When orthorhombic NiCu3 (Pmmn, orthorhombic) is calculated with r2SCAN meta-GGA, the elastic modulus c11 is 317 GPa, the elastic modulus c12 is 114 GPa, the elastic modulus c13 is 103 GPa, the elastic modulus c22 is 254 GPa, the elastic modulus c23 is 167 GPa and the elastic modulus c33 is 271 GPa.

When V_Zr in rhombohedral Pb2ZrTiO6 (R3m, rhombohedral) is calculated with r²SCAN with HSE06 band edges, the trap level Et − Ev (2+/+) is 0.16 eV, the trap depth Ec − Et (2+/+) is 3.72 eV, the trap level Et − Ev (+/0) is 0.80 eV, the donor ionization energy (+/0) is 3.09 eV, the trap level Et − Ev (0/4−) is 0.84 eV and the trap depth Ec − Et (0/4−) is 3.04 eV.

When trigonal ScAl2N3 (P3m1, trigonal) (at 12 gigapascals) is calculated with r2SCAN meta-GGA, the volume per atom is 11.1 Å³ per atom.

We ran r2SCAN meta-GGA on cubic NiPd (Fd-3m, cubic) and found that its mass density is 10.64 g cm⁻³, its energy above the lowest-energy combination of other phases is 33 meV per atom, its atomisation energy per atom is 4.34 eV/atom and its electronic DOS g(EF) is 1.00 per eV per atom.

When orthorhombic Cu3TaTe2Se2 (Cmm2, orthorhombic) is calculated with HSE06 hybrid DFT, the ion-clamped dielectric constant is 7.07, the refractive index (RI) is 2.66, the optical birefringence is 0.117, the normal-incidence reflectance below the band gap is 0.206 and the αel is 30.6 Å³ per formula unit.

When rhombohedral NaLi2TlCl6 (R3, rhombohedral) is calculated with r²SCAN shifted to the HSE06 gap, the long-wavelength index of refraction is 1.83, the ion-clamped dielectric constant is 3.34, the optical constant n at 589 nm is 1.89, the long-wavelength birefringence is 0.013, the refractive-index anisotropy at 589 nm is 0.014 and the reciprocal dispersive power is 18.

When RbGeSbTe3 (P21/m) is calculated with r²SCAN+rVV10 shifted to the HSE06 gap, the calculated E_onset − Eg is 0.31 eV, the direct-transition absorption onset at α = 10 × 10⁴ cm⁻¹ is 1.55 eV, the absorption coefficient at 589 nm from direct transitions is 33 per μm and the ideal solar cell efficiency for a 0.5 μm thick absorber with direct absorption only is 23.3 %.

We ran r²SCAN+rVV10 on trigonal SrCaPCl (P3m1, trigonal) and found that its electron effective mass is 0.74 m₀.